{"compound": "Ta2Nb4Si5", "space_group": "C2/c, No. 15", "system": "substitutional tungsten on the tantalum site (W_{Ta}), 1/8 substitution", "method": "GGA-PBEsol", "substitution energy E_sub [eV]": 0.53}
{"compound": "Na3Sr2EuBiP2", "space_group": "Amm2", "method": "r2SCAN+rVV10", "europium 5d occupation number per atom": 1.4, "europium 4f occupation number per atom": 7.0, "mean energy of the filled europium 4f states measured from the valence band edge [eV]": -0.17, "bismuth 6s occupation number per atom": 1.7, "mean energy of the filled bismuth 6s states measured from the valence band edge [eV]": -10.92, "bismuth 6p occupation number per atom": 4.6}
{"compound": "Cd4S2SeTe", "space_group": "I-42m, No. 121", "method": "Stillinger-Weber (force field)", "G_VRH [GPa]": 31.55, "polycrystalline Young's modulus (Hill) [GPa]": 79.22, "elastic stiffness coefficient c11 [GPa]": 88.49, "elastic stiffness coefficient c12 [GPa]": 36.32, "elastic stiffness coefficient c13 [GPa]": 37.10, "elastic stiffness coefficient c33 [GPa]": 88.20}
{"compound": "C12H8FeN4S2", "space_group": "C2/c, No. 15", "method": "r2SCAN+rVV10", "exfoliation energy (E_exf) [meV/Å^2]": 13.0, "per-atom exfoliation energy [meV per atom]": 29, "single-layer ionisation potential [eV]": 4.54, "monolayer electron affinity χ [eV]": 3.31}
{"compound": "C8H5NO", "space_group": "P21/c, No. 14", "method": "r2SCAN+rVV10", "minimum C–H interatomic distance [Å]": 1.08, "minimum C–N interatomic distance [Å]": 1.16, "minimum C–O interatomic distance [Å]": 1.22, "closest C–C contact distance [Å]": 1.39}
{"compound": "Nb2Te3O11", "space_group": "P21212, No. 18", "method": "r²SCAN", "largest electronic linear electro-optic coefficient r^el [pm/V]": 0.13}
{"compound": "LaPd4P2", "space_group": "P42/mnm, No. 136", "system": "substitutional tellurium on the phosphorus site (Te_{P}), 1/8 substitution", "method": "r²SCAN", "substitution energy E_sub [eV]": 0.66}
{"compound": "AgMnO4", "space_group": "P21/c", "method": "r²SCAN", "effective mass of electrons along the crystallographic a axis [m_e]": 1.7, "electron effective mass along [010] [m_e]": 2.8, "electron effective mass perpendicular to the ab plane [m_e]": 11}
{"compound": "Sc4RuIr", "space_group": "P4/mmm, No. 123", "method": "r²SCAN", "Sc 3d PDOS at E_F (states/eV/Sc atom)": 0.59, "Ru 4d PDOS at E_F (states/eV/Ru atom)": 0.20, "Ir 5d PDOS at E_F (states/eV/Ir atom)": 0.58}
{"compound": "Ti3SnO8", "space_group": "P2", "system": "(001) surface, ending in 2 O over TiSn, from the bulk band edges", "method": "HSE", "CBM depth below vacuum [eV]": 4.34}
{"compound": "Ca5Pd4Ag", "space_group": "P4/mmm", "method": "r²SCAN", "hyperbolic spectral bandwidth Δ(ħω) [eV]": 0.00, "⟨ε_2^inter⟩ (800–2500 nm)": 41}
{"compound": "CdO", "space_group": "F-43m, No. 216", "system": "hole carriers", "method": "r2SCAN + spin-orbit coupling", "remark": "The undoped crystal's own electrons and holes change the coefficient by 10 μV/K or more up to 10¹⁹ per cm³ at 300 K, up to 10²⁰ at 600 K and up to 10²⁰ at 900 K, and the second set's often at heavier doping and lower temperature too. Those values, of which some even have their sign reversed, hang on the gap, and on giving electrons and holes the same relaxation time. r2SCAN usually makes a gap too narrow. HSE06 gives these bands a gap of 0.97 eV", "Seebeck coefficient (1e+18 cm⁻³ doping, 900 K) [μV/K]": -66, "Seebeck coefficient (1e+19 cm⁻³ doping, 900 K) [μV/K]": -49, "Seebeck coefficient (1e+20 cm⁻³ doping, 900 K) [μV/K]": 156, "Seebeck coefficient (1e+21 cm⁻³ doping, 900 K) [μV/K]": 222}
{"compound": "Hf2RhIrAs2", "space_group": "Pm, No. 6", "system": "substitutional sulfur on the arsenic site (S_{As}), 1b site (0.12, 0.5, 0.88), under growth conditions most favorable to the defect", "method": "r2SCAN with HSE06 band edges", "formation energy (E_F = E_g/2) [eV]": 1.66}
{"compound": "CsNaSb", "space_group": "I4/mmm, No. 139", "method": "r2SCAN+rVV10", "average volume per atom [Å³ per atom]": 41.0}
{"compound": "(NH4)3CsGe4Br12", "space_group": "R3, No. 146", "method": "HSE", "theoretical minimum vertical gap between the valence and conduction bands [eV]": 2.06, "theoretical E_g^SOC [eV]": 2.00}
{"compound": "La2PbAt2", "space_group": "P-3m1, No. 164", "method": "HSE", "theoretical electronic band gap of a single layer [eV]": 0.56}
{"compound": "Na3ZnB5O10", "space_group": "P21/c, No. 14", "method": "r²SCAN", "zinc 3d occupation number per atom": 9.9, "mean energy of the filled zinc 3d states measured from the valence band edge [eV]": -3.55, "boron 2p occupation number per atom": 1.1, "mean energy of the filled boron 2p states measured from the valence band edge [eV]": -4.91, "oxygen 2p occupation number per atom": 5.0, "mean energy of the filled oxygen 2p states measured from the valence band edge [eV]": -2.91}
{"compound": "ordered CdSe0.625Te0.375", "space_group": "Pm, No. 6", "system": "neutral tellurium antisite on the selenium site (Te_{Se}) (site 2 of 5), pure-element reservoirs, 32-atom supercell", "method": "GGA-PBEsol", "defect formation energy [eV]": 0.39}
{"compound": "La8RuPd2C", "space_group": "P2/m, No. 10", "method": "r²SCAN", "La 5d PDOS at E_F (states/eV/La atom)": 0.97, "La 4f PDOS at E_F (states/eV/La atom)": 0.088, "Ru 4d PDOS at E_F (states/eV/Ru atom)": 0.26, "Pd 4d PDOS at E_F (states/eV/Pd atom)": 0.084, "C 2p PDOS at E_F (states/eV/C atom)": 0.23}
{"compound": "ordered Mg0.8Zn0.2O", "space_group": "I4/m, No. 87", "system": "+0.5% biaxial strain parallel to (100)", "method": "rigid-ion Morse (force field)", "strain energy [meV per atom]": 0.484, "average in-plane stress (σ_xx + σ_yy)/2 (tensile > 0) [GPa]": 1.626}
{"compound": "SrMg3TiN4", "space_group": "I41/a, No. 88", "system": "substitutional aluminum on the magnesium site (Al_{Mg}), Wyckoff position 16f (0.02, 0.41, 0.06), at the chemical potential limit most favorable to the defect", "method": "r2SCAN with HSE06 band edges", "formation energy (E_F = E_g/2) [eV]": -0.33}
{"compound": "RbFeNpN3", "space_group": "P-1, No. 2", "method": "r²SCAN", "Rb-site V_zz [×10²¹ V/m²]": -6.73, "electric field gradient asymmetry η at the rubidium nucleus": 0.71, "magnitude of e²qQ/h at the Rb site [MHz]": 21.7, "highest NQR transition frequency for Rb [MHz]": 11.7, "Fe-site V_zz [×10²¹ V/m²]": 7.86, "electric field gradient asymmetry η at the iron nucleus": 0.09}
{"compound": "BaMgLaTaO6", "space_group": "F-43m, No. 216", "method": "DFT-LDA", "average volume per atom [Å³ per atom]": 12.5}
{"compound": "Fm-3m TaC(100) on Pbca HfO2(010)", "method": "r2SCAN+rVV10", "remark": "this method failed a lab check: work of separation", "interface separation energy [J/m2]": 1.89}